DFT results

## BaCuPdF6 in C2
r2SCAN+U results
site moments (Cu): -0.81 μB
site moments (Pd): 1.40 μB

## Cu2FeBr6 in C2/c
r2SCAN+U+rVV10 results
site moments (Cu): -0.23 μB
site moments (Fe): 3.86 μB

## TiCrAl6 in P4/mmm
r2SCAN meta-GGA results
site moments (Ti): 0.19 μB
site moments (Cr): 3.02 μB

## MnPt9Al2 in P4/mmm
r2SCAN meta-GGA results
site moments (Mn): 4.08 μB

## V2CuSb3 in P-4m2
r2SCAN meta-GGA results
site moments (V): 1.15 μB

## Ag3MnSe4 in I-42m
r2SCAN+rVV10 results
site moments (Mn): 3.26 μB
site moments (Se): -0.18 μB

## Fe5Pt4Au in P4/mmm
r2SCAN meta-GGA results
site moments (Au): 0.06 μB

## LaY2Cu in P4mm
r2SCAN meta-GGA results
site moments (La): 0.08 μB

## Rb2PaBr4Cl2 in C2/m
r2SCAN+rVV10 results
site moments (Pa): 0.92 μB

## K3CuCl5 in I422
r2SCAN+U+rVV10 results
site moments (Cu): 0.61 μB